r2SCAN+rVV10 predicts that calcium metavanadate (space group C2/c) has a cell volume (36 atoms) of 424.8 Å³.
r2SCAN+rVV10 gives Cs₂HgTiS₄ (space group Fddd) a cell volume of 2036 Å³ and a number of formula units Z of 8.
SOGGA gives Ni₈PdAuSn₂ (space group P1̄) a cell volume (12 atoms) of 150.8 Å³.
r2SCAN+rVV10 gives SrLaAuSe3 (space group Pnma) a cell volume (24 atoms) of 644.6 Å³.
r2SCAN+rVV10 predicts that SrLuCuTe3 (space group Cmcm) has a cell volume of 685.9 Å³ and a number of formula units Z of 4.
r2SCAN-L predicts that rock-salt silver bromide has a cell volume of 196.8 Å³ and a number of formula units Z of 4.
r2SCAN+U gives Rb₂VO₃ (space group Cmcm) a cell volume (24 atoms) of 408.7 Å³.
r2SCAN meta-GGA gives CeNiAl (space group P6̄2m) a cell volume of 164.4 Å³, a number of formula units Z of 3 and a volume per atom of 18.27 Å³.
HSE06 hybrid DFT gives KBa₂BiO (space group C2/m) a cell volume of 314.1 Å³ and a number of formula units Z of 2.
r2SCAN meta-GGA predicts that Y₆Mg₇Ga₈O₂₈ (space group P1̄) has a cell volume (49 atoms) of 587.5 Å³.
DFT (PBEsol) predicts that CsCl-type thallium bromide has a cell volume (2 atoms) of 59.65 Å³.
DFT (PBE) predicts that Th₂PaPt₄ (space group I4̄2d) has a cell volume (Z = 4) of 651.3 Å³.